Crystal & Space group & System & Method & Remark & Result & experimental value \\
\hline
Zn$_{2}$GaPN$_{4}$ & I$\bar{4}$ & - & r²SCAN & - & main Raman peak position 617 cm-1; percentage of the total Raman spectral area in the strongest line 43; Raman efficiency of the strongest peak 39 ×10⁻⁹ per cm per sr; total Raman scattering efficiency 90 ×10⁻⁹ per cm per sr; ⟨ε$_{∞}$⟩ 5.13 & - \\
CeTiGe2 & I41/amd & - & r²SCAN & the magnetic order is undecided & site magnetic moment (max.) 0.91 Bohr magnetons; magnetisation μ$_{0M}$ 0.01 T; unsigned degree of spin polarisation at E$_{F}$ 42 % & - \\
half-Heusler HfPdSn & F-43m & - & MACE-MPA-0 (a learned potential that was trained on PBE), at its own relaxed structure and not DFT's & - & formation enthalpy -0.7 eV/atom & - \\
CaMgRh & Imma & - & r²SCAN & - & first-neighbor distance r(Mg–Rh) 2.74 Å; first-neighbor distance r(Ca–Rh) 2.83 Å & - \\
Ti$_{2}$Ru$_{3}$P$_{2}$ & R3m & - & r²SCAN & - & theoretical VBM–CBM gap 0.5 eV & - \\
Sc$_{2}$IrAu & P4/mmm & - & r²SCAN & - & theoretical VBM–CBM gap 0.0 eV & - \\
PdPt$_{12}$Cu$_{3}$ & P4/mmm & - & r²SCAN & - & theoretical VBM–CBM gap 0.0 eV & - \\
Pd2TiSi & Cmcm & - & r²SCAN & - & 450 nm reflectance 53 %; 550 nm reflectance 57 %; 633 nm reflectance 58 %; 650 nm reflectance 58 % & - \\
Na2ZrSe3 & C2/m & holes & HSE06 with spin–orbit coupling & - & Seebeck coefficient at 300 K and a carrier concentration of 1e+18 cm⁻³ 458 μV/K; Seebeck coefficient at 300 K and a carrier concentration of 1e+19 cm⁻³ 266 μV/K; Seebeck coefficient at 300 K and a carrier concentration of 1e+20 cm⁻³ 115 μV/K; Seebeck coefficient at 300 K and a carrier concentration of 1e+21 cm⁻³ 46 μV/K & - \\
Immm V3B4(001) on Fm-3m CoO(100) & - & - & r²SCAN+rVV10 & - & shortest nearest-neighbour distance across the interface 1.89 Å & - \\
Sr$_{2}$Rh$_{3}$IrSn$_{4}$ & P$\bar{4}$m2 & - & r²SCAN & - & bulk modulus B 103 GPa & - \\
ThRh$_{3}$(110) (Pm$\bar{3}$m)/BaO(100) (Fm$\bar{3}$m) contact, fit 2 & - & - & r²SCAN+rVV10 with HSE06 band edges & this method failed a lab check: a barrier's change between two metals on one substrate & φ$_{Bn}$ 0.852 eV; φ$_{Bp}$ 2.37 eV & - \\
CuI(110) (F$\bar{4}$3m)/CuInS$_{2}$(101) (I$\bar{4}$2d) heterointerface & - & - & r²SCAN+rVV10 & this method missed its lab check & VBO (CuI − CuInS$_{2}$) 0.48 eV; CBO (CuI − CuInS$_{2}$) 1.66 eV & the interface of CuI with CuInS2: valence band offset = 0.1 eV (in size, core-level XPS) \\
Li$_{2}$MgCdBi$_{2}$ & P$\bar{4}$m2 & - & PBEsol+D3(BJ) & - & volume 25 Å³/atom & - \\
Cs2Rh3S4 & Fmmm & - & r²SCAN+rVV10 & - & ΔE to next VB (same spin) 0.02 eV & - \\
C2H10N2O5 & P21212 & - & rVV10 & - & direction-averaged hole mass m$_{h}$ (harmonic mean) 4.369 m₀ & - \\